With r2SCAN+rVV10, we obtain for the sodium thallium chloride Na₆TlCl₈ (space group Fm-3m) an enthalpy of formation of -1.88 eV atom⁻¹.